## Y12Ru6Bi in No. 204
r2SCAN results
volume of the conventional unit cell: 970.1 Å³
number of formula units Z: 2

## La5Sn2N2 in No. 123
r2SCAN+rVV10 results
volume of the conventional unit cell: 250.9 Å³
number of formula units Z: 1